Calculated properties

With r²SCAN0, we obtain for YNbIr2Sb2 in Pmn21 a computed bandgap energy of 2.1 eV.
With revM11, we obtain for Cs$_2$NaSbO$_4$ in No. 82 a computed bandgap energy of 9.7 eV.
Calculations on PdCuAuIn intermetallic in No. 47 with MS2 yield a computed bandgap energy of 0.0 eV.
With r2SCAN, we obtain for vanadium ruthenium phosphide (VRu$_3$P$_2$) in No. 26 a computed bandgap energy of 0.0 eV.